Calculated properties

compound & space group & functional & result \\
\hline
AgAuO$_4$Pt & Imma, orthorhombic & r²SCAN & solar-weighted absorptance of an optically thick sample 71 %; visible light transmission (VLT) through a 10 nm film 61 %; width of the hyperbolic region 0.00 eV; average imaginary part of the interband relative permittivity (800–2500 nm) 5.6 \\
FeNiP$_6$ & C2/m, monoclinic & r²SCAN & solar-weighted absorptance of an optically thick sample 54 %; visible light transmission (VLT) through a 10 nm film 22 %; width of the hyperbolic region 0.00 eV; average imaginary part of the interband relative permittivity (800–2500 nm) 4.4 \\
CrGaMnNb & F$\bar{4}$3m, cubic & r²SCAN & solar-weighted absorptance of an optically thick sample 45 %; visible light transmission (VLT) through a 10 nm film 13 %; average imaginary part of the interband relative permittivity (800–2500 nm) 26 \\
Ba2CuGe2Si & Fmmm & r²SCAN & solar-weighted absorptance of an optically thick sample 58 %; visible light transmission (VLT) through a 10 nm film 32 %; width of the hyperbolic region 0.00 eV; average imaginary part of the interband relative permittivity (800–2500 nm) 17 \\
CsInO & Cmce & r2SCAN+rVV10 & solar-weighted absorptance of an optically thick sample 67 %; width of the hyperbolic region 1.44 eV; average imaginary part of the interband relative permittivity (800–2500 nm) 9.5 \\
HSeF & P1 & r2SCAN+rVV10 & solar-weighted absorptance of an optically thick sample 66 %; width of the hyperbolic region 0.70 eV; average imaginary part of the interband relative permittivity (800–2500 nm) 12 \\
Hg2InSe & C2/m & r2SCAN+rVV10 & solar-weighted absorptance of an optically thick sample 56 %; visible light transmission (VLT) through a 10 nm film 26 %; width of the hyperbolic region 0.00 eV; average imaginary part of the interband relative permittivity (800–2500 nm) 3.6 \\
Sr3Mg2Sb4 & C2/m & r2SCAN+rVV10 & solar-weighted absorptance of an optically thick sample 68 %; visible light transmission (VLT) through a 10 nm film 46 %; width of the hyperbolic region 0.09 eV; average imaginary part of the interband relative permittivity (800–2500 nm) 1.1 \\